At the AMSET without the carriers' screening of phonons (r²SCAN's bands fitted to HSE06's, with spin-orbit coupling) level, rhombohedral ordered Mg₀.₈Zn₀.₂Se (R3m) shows a Fröhlich scattering fraction for electrons in the impurity-free crystal at 900 K of 94 %, an n-type power factor anisotropy at 900 K (AMSET, best-axis peak over worst-axis value at the same doping) of 7.9, a maximum n-type power factor along the best axis at 900 K (AMSET) of 4.1 μW/(cm K²), an AMSET n-type conductivity at 900 K for n = 10¹⁹ cm⁻³ of 46 S/cm and an electron mobility at n = 10¹⁹ cm⁻³ and 900 K (AMSET) of 29 cm² V⁻¹ s⁻¹.